{"formula": "Ca2SbBr", "sg": "R-3m", "xc": "PET-OMAD-S (machine-learned potential)", "lowest optical phonon at the zone centre (negative if imaginary) [cm⁻¹]": 53.16}
{"formula": "RbHg2NpBr8", "sg": "P-1", "xc": "r2SCAN+rVV10", "energy above hull [meV/atom]": 77, "cohesive energy [eV/atom]": 2.79, "density [g/cm³]": 5.38, "formation energy with spin-orbit coupling [eV/atom]": -1.171}
{"formula": "Rb2NiHCl6", "sg": "C2/m", "xc": "r2SCAN+U+rVV10 shifted to the HSE06 gap", "refractive index at 589 nm (nearly perpendicular to the bc plane)": 2.14, "refractive index at 589 nm (along b)": 2.63, "refractive index at 589 nm (at 5° from c)": 2.76}
{"formula": "La2Rh3IrSi4", "sg": "P-4m2", "xc": "r2SCAN", "electrons per atom (filled shells, La 5d)": 2.2, "band centre from the Fermi level (filled shells, La 5d) [eV]": -2.89, "electrons per atom (filled shells, La 4f)": 0.2, "band centre from the Fermi level (filled shells, La 4f) [eV]": -2.06, "electrons per atom (filled shells, Rh 4d)": 8.4, "band centre from the Fermi level (filled shells, Rh 4d) [eV]": -3.04}
{"formula": "Ba3In2O4S2", "sg": "I4/mmm", "xc": "optPBE-vdW", "hole mass (harmonic mean over directions) [m_e]": 0.531}
{"formula": "SrTbCuS3", "sg": "Cmcm", "xc": "r2SCAN shifted to the HSE06 gap", "remark": "4f levels left out", "computed onset above band gap [eV]": 0.68, "onset of direct absorption at 10 per μm [eV]": 3.94, "direct absorption at 589 nm [per μm]": 0.00, "efficiency of an ideal solar cell 0.5 μm thick by direct absorption [%]": 5.7}
{"formula": "MgCoIrSn", "sg": "F-43m", "xc": "rSCAN", "volume [Å³ per atom]": 15.2}
{"formula": "K3ScSi2O7", "sg": "P63/mmc", "xc": "r2SCAN", "isochoric specific heat at 298 K [J/(g K)]": 0.722}
{"formula": "Fr2NaLuI6", "sg": "Fm-3m", "xc": "r2SCAN+rVV10", "mean Bader basin volume (Fr) [Å³]": 47.6, "mean Bader basin volume (Na) [Å³]": 9.5, "mean Bader basin volume (Lu) [Å³]": 15.0, "mean Bader basin volume (I) [Å³]": 52.8}
{"formula": "Ti5Ta2Pd", "sg": "Fmm2", "xc": "r2SCAN", "electrons per atom (filled shells, Ti 3d)": 2.9, "band centre from the Fermi level (filled shells, Ti 3d) [eV]": -1.35, "electrons per atom (filled shells, Ta 5d)": 4.3, "band centre from the Fermi level (filled shells, Ta 5d) [eV]": -1.53, "electrons per atom (filled shells, Pd 4d)": 9.1, "band centre from the Fermi level (filled shells, Pd 4d) [eV]": -3.88}
{"formula": "GeAsP", "sg": "C2", "xc": "r2SCAN and r2SCAN+rVV10", "remark": "signs depend on the cell's orientation", "Pockels coefficient (r41) [pm/V]": -0.79, "Pockels coefficient (r22) [pm/V]": -0.11}
{"formula": "Sc4BiSb2", "sg": "I-42d", "xc": "r2SCAN", "electrons per atom (filled shells, Sb 5s)": 1.6, "band centre from the Fermi level (filled shells, Sb 5s) [eV]": -10.07, "electrons per atom (filled shells, Sb 5p)": 4.0, "band centre from the Fermi level (filled shells, Sb 5p) [eV]": -3.29}
{"formula": "ordered Hf0.5Zr1.5Co", "sg": "Fmm2", "xc": "r2SCAN", "nearest neighbours (Hf–Co) [Å]": 2.70, "nearest neighbours (Zr–Co) [Å]": 2.70}
{"formula": "BiCo(PO4)2", "sg": "P-3m1", "xc": "r2SCAN+U", "mean Bader basin volume (Bi) [Å³]": 16.9, "mean Bader basin volume (Co) [Å³]": 7.5, "mean Bader basin volume (P) [Å³]": 2.7, "mean Bader basin volume (O) [Å³]": 14.6}
{"formula": "Dy5Ho3N8", "sg": "R-3m", "xc": "r2SCAN shifted to the HSE06 gap", "remark": "4f levels left out", "computed onset above band gap [eV]": 0.32, "onset of direct absorption at 10 per μm [eV]": 1.33, "direct absorption at 589 nm [per μm]": 21, "efficiency of an ideal solar cell 0.5 μm thick by direct absorption [%]": 21.7}
{"formula": "CaRuF6", "sg": "P312", "xc": "r2SCAN", "highest phonon frequency [cm-1]": 671, "mean phonon frequency [cm-1]": 278, "Debye temperature of the mean phonon frequency [K]": 534, "widest phonon gap [cm-1]": 94, "zero point energy [meV/atom]": 51.8, "isochoric specific heat at 298 K [J/(g K)]": 0.654}